DFT results

r2SCAN run on RbY(SeO4)2 in #164 finished: mean atomic volume = 19 Å³ per atom
HSE06 run on BaCuN in C2/c finished: calculated minimum direct band gap = 0.56 eV, calculated E_g (with SOC) = 0.56 eV, calculated minimum vertical band gap in the presence of SOC = 0.56 eV
r2SCAN+U run on La2MgMnO6 in #148, neutral Mn-site vacancy (V_{Mn}), Mn-rich growth conditions finished: variation of the total magnetic moment = 3 μB
r2SCAN shifted to the HSE06 gap run on platinum disulfide in #62 finished: calculated onset–gap separation (E_onset − E_gap) = 0.27 eV, E_onset (direct absorption, α = 10/μm) = 1.78 eV, α_direct at λ = 589 nm = 27 per μm, theoretical maximum power conversion efficiency of a 0.5 μm thick solar cell from direct absorption = 25.1 %
r2SCAN+rVV10 run on ordered Hg0.5Cd0.5Se in #8 finished: Cd–Se nearest-neighbor distance = 2.64 angstrom, Hg–Se nearest-neighbor distance = 2.66 angstrom
MS-PBEl run on BaIr2B2 in #139 finished: ΔH_f = -0.4 eV/atom
r2SCAN run on Sr2RhCu3Ge4 in #115 finished: occupation n_4p per Ge atom = 3.3, Ge 4p-band center vs. E_F (occupied states) = -3.00 eV
r2SCAN+U run on Sr2NiCmO6 in #225 finished: average Bader charge of Sr = 1.64 e, average Bader charge of Ni = 1.44 e, average Bader charge of Cm = 2.30 e, average Bader charge of O = -1.17 e
r2SCAN+rVV10 run on Ga2Se5 in #12 (remark: has imaginary modes; without LO-TO splitting) finished: highest-frequency Γ mode without LO–TO splitting = 310 cm⁻¹
r2SCAN run on ordered CaAu2Ga0.5Al1.5 in #115 (remark: metallic, and in good metals electrons carry most of the heat) finished: Pugh's ratio B/G = 3.25, longitudinal wave speed c_L = 3.85 km s⁻¹, speed of sound (transverse waves) = 1.80 km s⁻¹, average speed of sound = 2.02 km s⁻¹, Debye temp. = 221 K, minimum lattice thermal conductivity κ_min = 0.56 W/m-K
MS0 run on scandium disilicide in #11, fixed TiSi2 cell finished: density of electronic states g(E) within roughly 0.2 eV on either side of the Fermi level = 0.315 states/eV per atom
r2SCAN+U run on Cr(BF4)F in C2/c finished: density of states effective mass for electrons = 3.8 mₑ, CB effective density of states at 300 K = 1.9e+20 per cm³, ΔE to next CB (same spin) = 0.43 eV, E_CBM(opposite spin) − E_CBM = 1.61 eV, effective hole mass = 23 mₑ, hole density-of-states effective mass = 12 mₑ
r2SCAN run on LaHfRh2 in #63 finished: wavelength of the dip in reflectivity = 470 nm, reflectance at the dip = 43 %
Boltzmann equation in r2SCAN run on In2BiP in #122 (remark: without scattering by electrons) finished: max/min LTC anisotropy at 300 K (DFT-r2SCAN + BTE) = 1.21, smallest principal value of the lattice thermal conductivity tensor at 300 K from the Boltzmann transport equation with r²SCAN = 5.22 W/m-K, Tr(κ_L)/3 (r2SCAN, T = 300 K) = 6 W/m-K
r2SCAN run on Ca2InBiN in #123 finished: Fermi-level DOS including spin-orbit effects = 0.18 per eV per atom
r2SCAN run on Nb2VGe6 in #21 finished: electric field gradient V_zz at Nb = 1.61 ×10²¹ V/m², Nb-site field-gradient asymmetry parameter = 0.01, unsigned quadrupole coupling constant (QCC) of Nb = 12.4 MHz, max. NQR freq. (Nb) = 2.07 MHz, electric field gradient V_zz at V = 0.78 ×10²¹ V/m², V-site field-gradient asymmetry parameter = 0.14